First-principles data

RbLaSn2O6 (P4/mmm) by DFT-PBEsol → cell volume (Z = 1) 135.6 Å³
CdAs2 (I4122) by AM05 → unit cell volume 297.0 Å³, number of formula units Z 4
niobium ruthenium silicide Nb5RuSi2 (P-4m2, tetragonal) by DFT-r2SCAN → cell volume 126.9 Å³, number of formula units Z 1
BaAgSF (P4/nmm) by PET-OMat-S (machine-learned potential) → unit-cell volume (8 atoms) 173.7 Å³, volume per atom 21.71 Å³
Sn3Si (P-4m2) by DFT (LDA) → unit cell volume 116.9 Å³, number of formula units Z 1
lanthanum bismuth indium oxide LaBiIn2O6 (P-3m1, trigonal) by PET-OMat-S (machine-learned potential) → cell volume 158.8 Å³, number of atoms in the cell 10
Zn4S2SeTe (P3m1) by PET-OMat-S (machine-learned potential) → unit cell volume 186.5 Å³, number of atoms in the cell 8
Sr2Rh4NiP3 (P-4m2) by MACE-MPA-0 (machine-learned potential) → unit cell volume (10 atoms) 170.6 Å³
indium gallium aluminum antimonide InGaAlSb3 (Imm2, orthorhombic) by PET-MAD-S 1.6 (machine-learned potential) → unit-cell volume (12 atoms) 372.9 Å³, volume per atom 31.08 Å³
CoCu (Cmmm) by TPSS → cell volume V 44.82 Å³, number of atoms in the cell 4
ScZn2In (P4/mmm) by optB86b-vdW → volume of the conventional unit cell 73.24 Å³, number of formula units Z 1, volume per atom 18.31 Å³
LaAsO4 (I4_1/amd, tetragonal) by DFT-PBEsol → volume of the unit cell 356.9 Å³, number of formula units Z 4, volume per atom 14.87 Å³
NbRuCoTi (F-43m) by DFT-r2SCAN (remark: not the ground state) → volume of the conventional unit cell (Z = 4) 234.8 Å³
In4AsP2Sb (P-42m, tetragonal) by GFN1-xTB (tight binding) → cell volume (8 atoms) 229.2 Å³
copper nickel niobium oxide CuNiNbO4 (P4_122, tetragonal) by PBE+U → unit cell volume (Z = 4) 357.6 Å³, volume per atom 12.77 Å³
SrAuSn2Ge (I4mm) by PET-OMAD-S (machine-learned potential) → unit-cell volume (10 atoms) 249.9 Å³